Simulation summary

Calculations on tetragonal N2 Sc1 Y1 in P4/mmm, tetragonal with HSE06+SOC yield an undoped electrical conductivity over relaxation time at 600 K of 0.00070 ×10¹⁸ per Ω m s and an undoped electrical conductivity over relaxation time at 900 K of 0.031 ×10¹⁸ per Ω m s.